crystal  symmetry  method  result
AgYTe2  C2/m, No. 12  vdW-DF-cx  cell volume V 221.7 Å³; number of atoms in the cell 8
InCu3Au2  P-6m2, No. 187  r2SCAN  conventional cell volume (Z = 1) 94.88 Å³
ZnCd3Te4  P-43m, No. 215  Stillinger-Weber (force field)  cell volume 260.2 Å³; number of atoms in the cell 8
PbSnO2S  P4/mmm  PBEsol  unit-cell volume (5 atoms) 86.66 Å³
NiCu3La6  Amm2, No. 38  PET-OMAD-S (machine-learned potential)  unit-cell volume 488.6 Å³; number of formula units Z 2
Heusler GaCo2Ti  -  PBEsol  conventional cell volume 190.4 Å³; number of formula units Z 4; volume per atom 11.90 Å³
SnTi4C2Se  P-6m2, No. 187  PBEsol  volume of the unit cell 110.4 Å³; number of formula units Z 1
ReLiNF5  P-1, No. 2  r2SCAN  volume of the conventional unit cell (16 atoms) 223.8 Å³